We ran r2SCAN+D4 on montroydite (mercuric oxide) and found that its incompressibility is 46 GPa. Experimentally, HgO (Pnma) has a bulk modulus of 44 GPa. When Al4Ga4Mn4Y (space group #139) is calculated with r2SCAN, the incompressibility is 86 GPa.